DFT results

r2SCAN predicts that YZrRhCu (F-43m) has a conventional cell volume (16 atoms) of 301.8 Å³. vdW-DF-cx gives cubic europium(II) fluoride a conventional cell volume (12 atoms) of 194.2 Å³. PET-OMAD-S+D3(BJ) (machine-learned potential) predicts that Ga2AlAs3 (C2) has a conventional cell volume of 530.5 Å³ and a number of atoms in the cell of 24. rev-vdW-DF2 predicts that TaNbInC (P-6m2) has a conventional cell volume of 125.5 Å³ and a number of formula units Z of 2. r2SCAN gives Al5N2P2As (R3m) a conventional cell volume (hexagonal axes) of 497.2 Å³ and a number of formula units Z of 3. PBEsol predicts that RhAgTe4 (P2/m) has a conventional cell volume (6 atoms) of 151.2 Å³. r2SCAN predicts that Ti4GeC2Se (P-6m2) has a conventional cell volume of 107.1 Å³ and a number of formula units Z of 1. PBE+D3(BJ) predicts that tantalum diselenide (TaSe2) (P63/mmc) has a conventional cell volume (Z = 2) of 128.9 Å³. HSE06 predicts that MoHgInF6 (P312) (remark: doubtful: two programs disagree under PBEsol) has a conventional cell volume of 213.2 Å³ and a number of formula units Z of 1. PBEsol gives VNbC2 (P4/mmm) a conventional cell volume (4 atoms) of 40.39 Å³. PW91 predicts that wurtzite gallium antimonide (P63mc) has a conventional cell volume of 119.4 Å³ and a number of atoms in the cell of 4. HSE06 gives YGe2NbO6 (Amm2) a conventional cell volume (Z = 2) of 303.5 Å³. r2SCAN predicts that ZrNiSb (Pnma) has a conventional cell volume (Z = 4) of 213.6 Å³. OFR2 predicts that Bi2Pd (Fm-3m) has a conventional cell volume (12 atoms) of 307.9 Å³. r²SCAN+rVV10 predicts that K2Ag3Ca3Br11 (Cm) has a conventional cell volume of 1140 Å³, a number of formula units Z of 2 and a volume per atom of 30.00 Å³. rVV10 gives WSnS2Se2 (R3m) a conventional cell volume (hexagonal axes, 18 atoms) of 403.6 Å³.